DFT results

Al3B5N8 (Pmm2, #25) | rev-vdW-DF2 | unit-cell volume: 164.0 Å³ | number of formula units Z: 1
Cu3VSe4 (P-43m) | DFT (PBEsol) | unit-cell volume (8 atoms): 167.9 Å³ | volume per atom: 20.98 Å³